First-principles data

## BeHI in #14
r²SCAN+rVV10 results
total spin moment per formula unit: 0.00 μB

## Tl2MnBr5 in Cm
r²SCAN+U+rVV10 results
total spin moment per formula unit: 4.0 μB

## HO5PbVZn in #19
r²SCAN+rVV10 results
total spin moment per formula unit: 0.00 μB

## Al4ErTh in #191
r2SCAN results
remark: 4f moments left out
total spin moment per formula unit: 0.00 μB